DFT results

compound	symmetry	method	result
CaIrAs	P2₁3	r²SCAN+rVV10	volume of the unit cell 256.8 Å³; number of formula units Z 4
IrCo₂Cu₂Al₅	C2/m	SevenNet-0 (machine-learned potential)	unit-cell volume (20 atoms) 275.0 Å³; volume per atom 13.75 Å³
magnesium aluminate	Imma	PET-OMAD-S+D3(BJ) (machine-learned potential)	unit-cell volume 257.7 Å³; number of formula units Z 4
silver cobalt oxide	R-3m	PET-MAD-S 1.6 (machine-learned potential)	unit cell volume (hexagonal axes, Z = 3) 130.1 Å³
CdPb₂I₆	C2/m	LDA	volume of the unit cell (18 atoms) 681.2 Å³
MgFeO₃	R-3	PET-OMat-S (machine-learned potential)	unit cell volume (hexagonal axes, 30 atoms) 312.6 Å³
ZrHfIr₆	P4/mmm	PET-MAD-S 1.6 (machine-learned potential)	cell volume (8 atoms) 123.4 Å³
Cs2RbNiF6	C2/m	PBE+U	cell volume V (20 atoms) 400.0 Å³